Simulation summary

Compound  Space group  Method  Formation energy from the elements [eV atom⁻¹]
hexagonal Ti4Fe2AlC5  P63/mmc  r2SCAN  -0.62